[r2SCAN meta-GGA] Ba₂Ga₃Pt₂Sn (space group Cm, monoclinic): volume = 24.7 Å³ per atom
[r2SCAN meta-GGA] Hf₃PtSb₇ (space group Pnma, orthorhombic): volume = 23.2 Å³ per atom